Calculated properties

Nb2Sc3C4 [#12] | r2SCAN meta-GGA | lightness (L*): 71 | a* value: 1 | CIELAB yellow-blue coordinate b*: 6 | colour coordinate C* (CIELAB): 6